DFT results

pyroxene-type BiGaO3 by HSE06, on the structure from r²SCANh -> high-frequency dielectric constant (HSE06) 4.49
MgFeGaO4 [P4_122, no. 91] by HSE06, on the structure from r²SCAN+U -> high-frequency dielectric constant (HSE06) 3.98